Simulation summary

BaLaMn2S5 (barium lanthanum manganese sulfide) (space group P4/mmm)
functional: DFT (r2SCAN)
logarithmic volume derivative of the magnetic moment: 0.30
bulk modulus (K): 59.3 GPa